Q: What does r2SCAN give for Mo8CuAg in P-1?
A: The atomic volume is 15.5 Å^3/atom.

Task: estimate the r2SCAN result for hexagonal SnNb3C2 in No. 194.
Answer: atomic volume 14.2 Å^3/atom

Task: estimate the r2SCAN+rVV10 result for orthorhombic HfLa3Se6 in No. 58.
Answer: atomic volume 26.1 Å^3/atom

Q: What does PBEsol give for cubic LuF3 (lutetium fluoride) in No. 221 (-1.2% uniaxial strain along [001])?
A: The atomic volume is 19.2 Å^3/atom.